r2SCAN meta-GGA run on TiReC2 in P63/mmc finished: magnetic moment per formula unit = 0.00 μB
r2SCAN meta-GGA run on Sc7Hg2B12 in P-3m1 finished: net magnetic moment = 0.00 μB/formula unit
r2SCAN meta-GGA run on Li3NbO4 in I-43m finished: total magnetic moment per formula unit = 0.00 μB
r²SCAN+U+rVV10 run on BiCoGeO5 in Pbam (remark: the magnetic order is undecided) finished: M_tot = 3.00 μB per formula unit
r²SCAN+rVV10 run on As2S9 in C2221 finished: magnetic moment = 0.00 μB/formula unit
r²SCAN+U run on PbFe3(CO3)4 in C2 finished: magnetic moment = 4.0 μB/formula unit
DFT (PBE) run on C15 HfCo2 in Fd-3m finished: net magnetic moment = 1.2 μB/formula unit
DFT (PBE) run on BaSrRu2O6 in Imm2 (remark: another spin order may be lower) finished: total spin moment = 3.51 μB/formula unit